Calculated properties

[r2SCAN] rhombohedral ordered In1.5Ga0.5O3 (space group R-3, #148), (21-34) face: surface ionization energy = 5.72 eV